At the LAK level, ZrTi2PdSi4 (Pm) (+2.4% biaxial strain in the (010) plane, other dimensions held) shows a density of states within about 0.2 eV of the Fermi level of 0.417 states/eV per atom.
At the HSE06 hybrid DFT level, C12H14CuN4O5 (C2) shows a calculated band gap of 3.40 eV.
At the r2SCAN meta-GGA level, ScZrHgB3 (P-3m1) shows a volume of 13.1 Å³ per atom.
According to r2SCAN meta-GGA, BaZn3Sn3 (R-3m) has an electrons per atom (filled shells, Sn 5p) of 3.2 and a band centre from the Fermi level (filled shells, Sn 5p) of -2.27 eV.